Computed values

Task: estimate the r2SCAN shifted to the HSE06 gap result for Sr6NbO8 (Fm-3m).
Answer: α at 589 nm (direct transitions only) 14 per μm and ideal solar cell efficiency η (thickness L = 0.5 μm, direct absorption) 24.4 %

Q: What does r2SCAN shifted to the HSE06 gap give for normal spinel In2MgS4?
A: The α at 589 nm (direct transitions only) is 0.00 per μm and the ideal solar cell efficiency η (thickness L = 0.5 μm, direct absorption) is 2.0 %.